Calculated properties

We ran r2SCAN+rVV10 on K3Y2NpTe6 (space group C2/m) and found that its mean Bader effective charge Q_B of K is 0.79 e, its mean Bader effective charge Q_B of Y is 1.88 e, its mean Bader effective charge Q_B of Np is 1.69 e and its mean Bader effective charge Q_B of Te is -1.31 e. We ran r2SCAN on LaMg₂Ga intermetallic (space group Cmcm) and found that its mean Bader effective charge Q_B of La is 1.12 e and its mean Bader effective charge Q_B of Ga is -2.89 e. We ran r2SCAN+rVV10 on CsGaGeSe3 (space group Cmcm) and found that its mean Bader effective charge Q_B of Cs is 0.80 e, its mean Bader effective charge Q_B of Ga is 1.02 e, its mean Bader effective charge Q_B of Ge is 0.76 e and its mean Bader effective charge Q_B of Se is -0.86 e. When ZrNiZn5 (space group P4/mmm) is calculated with r2SCAN, the mean Bader effective charge Q_B of Zr is 1.39 e, the mean Bader effective charge Q_B of Ni is -0.56 e and the mean Bader effective charge Q_B of Zn is -0.17 e. We ran r2SCAN on the rubidium thallium yttrium fluoride Rb₂TlYF₆ (space group P2₁/c) and found that its mean Bader effective charge Q_B of Rb is 0.91 e, its mean Bader effective charge Q_B of Tl is 0.88 e, its mean Bader effective charge Q_B of Y is 2.36 e and its mean Bader effective charge Q_B of F is -0.84 e. We ran r2SCAN+rVV10 on the rubidium thallium thorium bromide RbTlThBr₆ (space group P3̄1c) and found that its mean Bader effective charge Q_B of Rb is 0.86 e, its mean Bader effective charge Q_B of Tl is 0.74 e, its mean Bader effective charge Q_B of Th is 2.46 e and its mean Bader effective charge Q_B of Br is -0.68 e. When the lithium mercury gallium chloride LiHgGaCl₄ (space group C2/m) is calculated with r2SCAN+rVV10, the mean Bader effective charge Q_B of Li is 0.91 e, the mean Bader effective charge Q_B of Hg is 0.02 e, the mean Bader effective charge Q_B of Ga is 1.67 e and the mean Bader effective charge Q_B of Cl is -0.65 e. We ran r2SCAN on the yttrium scandium hafnium phosphide YScHf₂P₄ (space group P2/m) and found that its mean Bader effective charge Q_B of Y is 1.76 e, its mean Bader effective charge Q_B of Sc is 1.67 e, its mean Bader effective charge Q_B of Hf is 1.87 e and its mean Bader effective charge Q_B of P is -1.79 e. We ran r2SCAN on Y₃MgAu₄ intermetallic (space group R3̄m) and found that its mean Bader effective charge Q_B of Y is 1.76 e, its mean Bader effective charge Q_B of Mg is 1.51 e and its mean Bader effective charge Q_B of Au is -1.70 e. When Hg₄Te₂SeS (space group I4̄2m) is calculated with r2SCAN+rVV10, the mean Bader effective charge Q_B of Hg is 0.34 e, the mean Bader effective charge Q_B of Te is -0.15 e, the mean Bader effective charge Q_B of Se is -0.45 e and the mean Bader effective charge Q_B of S is -0.59 e. When C₃₀H₃₂Cl₂Cu₂N₆O₂S₂ (space group C2/m) is calculated with r2SCAN+rVV10, the mean Bader effective charge Q_B of Cl is -0.72 e. We ran r2SCAN on TbZn intermetallic (space group Pm3̄m) and found that its mean Bader effective charge Q_B of Tb is 1.29 e and its mean Bader effective charge Q_B of Zn is -1.29 e. We ran r2SCAN on Sr₁₀Mg₅W₃Mo₂O₃₀ (space group I4/m) and found that its mean Bader effective charge Q_B of Sr is 1.64 e, its mean Bader effective charge Q_B of Mg is 1.76 e, its mean Bader effective charge Q_B of W is 3.13 e, its mean Bader effective charge Q_B of Mo is 2.87 e and its mean Bader effective charge Q_B of O is -1.34 e. When the francium calcium tin chloride Fr₂CaSnCl₆ (space group Fm3̄m) is calculated with r2SCAN+rVV10, the mean Bader effective charge Q_B of Fr is 0.89 e, the mean Bader effective charge Q_B of Ca is 1.58 e, the mean Bader effective charge Q_B of Sn is 1.37 e and the mean Bader effective charge Q_B of Cl is -0.79 e. We ran r2SCAN+rVV10 on C12H10Cl2HgN2 (space group P-1) and found that its mean Bader effective charge Q_B of N is -1.31 e, its mean Bader effective charge Q_B of H is 0.09 e, its mean Bader effective charge Q_B of Hg is 0.92 e, its mean Bader effective charge Q_B of C is 0.16 e and its mean Bader effective charge Q_B of Cl is -0.59 e. When Sc₁₀Sn₃Bi₃ intermetallic (space group P6̄2m) is calculated with r2SCAN, the mean Bader effective charge Q_B of Sc is 1.26 e, the mean Bader effective charge Q_B of Sn is -2.25 e and the mean Bader effective charge Q_B of Bi is -1.96 e. When HfTi₃Bi₃ intermetallic (space group R3̄) is calculated with r2SCAN, the mean Bader effective charge Q_B of Hf is 1.16 e, the mean Bader effective charge Q_B of Ti is 0.82 e and the mean Bader effective charge Q_B of Bi is -1.20 e. When the cesium sodium selenide CsNaSe₃ (space group Cmc2₁) is calculated with r2SCAN+rVV10, the mean Bader effective charge Q_B of Cs is 0.77 e, the mean Bader effective charge Q_B of Na is 0.85 e and the mean Bader effective charge Q_B of Se is -0.54 e. When ZrRh₄Pt₇ intermetallic (space group P1̄) is calculated with r2SCAN, the mean Bader effective charge Q_B of Zr is 1.90 e, the mean Bader effective charge Q_B of Rh is 0.11 e and the mean Bader effective charge Q_B of Pt is -0.34 e. We ran r2SCAN on Y₃NiAg intermetallic (space group C2/m) and found that its mean Bader effective charge Q_B of Y is 1.28 e, its mean Bader effective charge Q_B of Ni is -2.14 e and its mean Bader effective charge Q_B of Ag is -1.69 e. We ran r2SCAN on YPd₅Au₂ intermetallic (space group I4/mmm) and found that its mean Bader effective charge Q_B of Y is 1.74 e, its mean Bader effective charge Q_B of Pd is -0.31 e and its mean Bader effective charge Q_B of Au is -0.10 e. We ran r2SCAN on the strontium silver zinc silicide Sr₂AgZn₄Si₃ (space group P4̄m2) and found that its mean Bader effective charge Q_B of Sr is 1.37 e, its mean Bader effective charge Q_B of Ag is -0.45 e, its mean Bader effective charge Q_B of Zn is 0.00 e and its mean Bader effective charge Q_B of Si is -0.76 e. We ran r2SCAN+U on the lithium vanadium oxide LiVO₂ (space group C2/m) and found that its mean Bader effective charge Q_B of Li is 0.90 e, its mean Bader effective charge Q_B of V is 1.89 e and its mean Bader effective charge Q_B of O is -1.40 e. We ran r2SCAN+rVV10 on C10H15Br2Cl3O (space group P21) and found that its mean Bader effective charge Q_B of C is 0.09 e, its mean Bader effective charge Q_B of H is 0.10 e, its mean Bader effective charge Q_B of O is -1.16 e, its mean Bader effective charge Q_B of Br is -0.17 e and its mean Bader effective charge Q_B of Cl is -0.30 e.